{"compound": "Cr23C6-type Co23B6", "system": "(111)-oriented surface", "method": "learned potential, on a structure that it relaxed and DFT didn't", "ΔE_N* (MLFF energy and relaxation, not DFT-relaxed) [eV]": -0.89, "ΔE_O* (MLFF energy and relaxation, not DFT-relaxed) [eV]": -0.50, "MLIP-predicted adsorption energy difference (N minus O) at the MLIP-optimized geometry without DFT reoptimization [eV]": -0.39}